First-principles data

According to r²SCAN+rVV10, an Ag(110) contact to 1L BiOCl has an unrelaxed W_sep of 0.434 J m⁻², an out-of-plane spacing between the 2D layer and the electrode of 2.55 Å and a contact work function of 4.14 eV.
According to r²SCAN+rVV10, a Bi(01-12) contact to 1L InSe has an unrelaxed W_sep of 0.284 J m⁻², a contact work function of 4.111 eV and a vacuum level change (sheet-covered minus bare surface) of 0.138 eV.
At the r²SCAN+rVV10 level, a NbN(100) contact to 1L WSSe (Se side down) shows an unrelaxed W_sep of 0.748 J m⁻², an out-of-plane spacing between the 2D layer and the electrode of 2.963 Å, a contact work function of 3.172 eV and a vacuum level change (sheet-covered minus bare surface) of 1.189 eV.
According to r²SCAN+rVV10, a Bi(0001) contact to 1L MoSi2N4 has an unrelaxed W_sep of 0.249 J m⁻², an out-of-plane spacing between the 2D layer and the electrode of 3.55 Å, a contact work function of 3.91 eV and a vacuum level change (sheet-covered minus bare surface) of -0.218 eV.
According to r²SCAN+rVV10, a CuZn(110) contact to 1L HfS2 has an unrelaxed W_sep of 0.488 J m⁻², an out-of-plane spacing between the 2D layer and the electrode of 2.761 Å, a contact work function of 4.776 eV and a vacuum level change (sheet-covered minus bare surface) of 0.334 eV.
According to r²SCAN+rVV10, monolayer InSe on Ag(111) has an unrelaxed W_sep of 0.587 J m⁻², an out-of-plane spacing between the 2D layer and the electrode of 2.683 Å, a contact work function of 4.357 eV and a vacuum level change (sheet-covered minus bare surface) of -0.069 eV.
At the r²SCAN+rVV10 level, a CoSi2(110) contact to 1L MoSi2N4 shows an unrelaxed W_sep of 0.343 J m⁻², an out-of-plane spacing between the 2D layer and the electrode of 3.46 Å, a contact work function of 5.06 eV and a vacuum level change (sheet-covered minus bare surface) of -0.407 eV.
According to r²SCAN+rVV10, a TaC(100) contact to 1L MoTe2 has an unrelaxed W_sep of 0.864 J m⁻², an out-of-plane spacing between the 2D layer and the electrode of 3.042 Å and a contact work function of 3.630 eV.
At the r²SCAN+rVV10 level, a Zn(0001) contact to 1L MoSe2 shows an unrelaxed W_sep of 0.447 J m⁻², an out-of-plane spacing between the 2D layer and the electrode of 3.213 Å, a contact work function of 4.309 eV and a vacuum level change (sheet-covered minus bare surface) of 0.126 eV.
At the r²SCAN+rVV10 level, an Ir(100) contact to 1L ZrNCl shows an unrelaxed W_sep of 0.413 J m⁻², an out-of-plane spacing between the 2D layer and the electrode of 3.148 Å, a contact work function of 5.736 eV and a vacuum level change (sheet-covered minus bare surface) of -0.765 eV.
At the r²SCAN+rVV10 level, a Sb(01-12) contact to 1L ZrS2 shows an unrelaxed W_sep of 0.367 J m⁻², an out-of-plane spacing between the 2D layer and the electrode of 3.32 Å and a contact work function of 4.41 eV.
At the r²SCAN+rVV10 level, monolayer phosphorene on VS2 shows an unrelaxed W_sep of 0.346 J m⁻², an out-of-plane spacing between the 2D layer and the electrode of 3.25 Å, a contact work function of 5.67 eV and a vacuum level change (sheet-covered minus bare surface) of -0.435 eV.